According to r2SCAN, Sr2GaIrO6 in C2/m has a cell volume of 238.4 Å³ and a number of formula units Z of 2. At the r2SCAN+D3(BJ) level, Mg2Ge2PSb3 in C2 shows a cell volume (16 atoms) of 452.2 Å³. According to PET-OMat-S (machine-learned potential), Li3TaO4 in Pmn2_1 has a cell volume (16 atoms) of 186.1 Å³ and a volume per atom of 11.63 Å³. According to PBE, Tl2Sn2S5 in C2/c has a cell volume of 1001 Å³ and a number of formula units Z of 4. According to r2SCAN, TmRuB2 in Pnma has a cell volume of 192.3 Å³ and a number of atoms in the cell of 16. According to r2SCAN+rVV10, AlSnTaO6 in Pbcn has a cell volume (Z = 4) of 382.0 Å³ and a volume per atom of 10.61 Å³. At the r2SCAN level, Hf2Cu2In in P42/mnm shows a cell volume (Z = 4) of 346.0 Å³. According to r2SCAN, BaSrZrSnO6 in Pmmm has a cell volume of 141.4 Å³, a number of formula units Z of 1 and a volume per atom of 14.14 Å³. According to PBEsol, LuS in P6_3mc has a cell volume of 100.2 Å³ and a number of formula units Z of 2. At the SevenNet-l3i5 (machine-learned potential) level, TaV7 in I4/mmm shows a cell volume of 224.6 Å³ and a number of formula units Z of 2. According to PBEsol, Ca2PdPtGa4Sn2 in Amm2 has a cell volume of 416.6 Å³ and a number of atoms in the cell of 20. At the rigid-ion Morse (force field) level, Sr2TiSnO6 in I4/m (remark: doubtful) shows a cell volume (Z = 2) of 254.7 Å³. According to r2SCAN+rVV10, SrPbI4 in Pmc2_1 has a cell volume (Z = 2) of 494.6 Å³ and a volume per atom of 41.22 Å³. At the PBEsol level, Na4Ca4As3P in P-43m shows a cell volume of 319.2 Å³ and a number of formula units Z of 1. At the LDA level, MgSiV2O8 in Amm2 shows a cell volume (Z = 2) of 251.5 Å³. According to SCAN+rVV10, BaTiAs2 in Cmcm has a cell volume (Z = 4) of 416.9 Å³.